* Ruddlesden-Popper Sr2TiO4 (I4/mmm): evGW0 from r2SCAN least direct gap by evGW0 4.76 eV